Simulation summary

| crystal | space group | theory | lattice-mismatch strain for the best symmetry-conserving match to a diamond(001) substrate [%] | minimal coincident interface area with diamond(001) within 2% mismatch [Å²] | misfit strain for the best simple symmetry-preserving match to diamond(001) [%] | film strain on (001) diamond in the best-matching simple epitaxial relationship [%] |
|---|---|---|---|---|---|---|
| tetragonal Y3C5 | P4/mmm, no. 123 | r²SCAN | 1.6 | 13 | 1.6 | 1.6 |